Calculated properties

| Formula | Symmetry | Functional | Result |
|---|---|---|---|
| Hf2IrAl5 | C2/m | r2SCAN+D3(BJ)-ATM | unit cell volume (Z = 2) 266.4 Å³ |
| zircon-type gadolinium vanadate | - | DFT (r2SCAN) | unit cell volume (24 atoms) 330.0 Å³ |
| TaCo3 | R-3m | MACE-MPA-0 (machine-learned potential) | unit cell volume (hexagonal axes) 438.8 Å³; number of formula units Z 9 |
| Ba$_{2}$CuFeO$_{5}$ | Pmc2$_{1}$ | r2SCAN+U | unit cell volume 253.8 Å³; number of formula units Z 2 |
| Be$_{2}$Hg$_{3}$S$_{4}$Se | Imm2 | DFT (r2SCAN) | unit cell volume 428.2 Å³; number of formula units Z 2; volume per atom 21.41 Å³ |
| Li$_{3}$LuIn$_{2}$Pb$_{2}$ | Pmmm | DFT (r2SCAN) | unit cell volume 188.4 Å³; number of formula units Z 1 |
| BaCdF$_{4}$ | P4/mmm | DFT (PBE) | unit cell volume (Z = 1) 101.0 Å³ |
| WGeAs | C2/m | DFT-LDA | unit cell volume (12 atoms) 195.1 Å³; volume per atom 16.26 Å³ |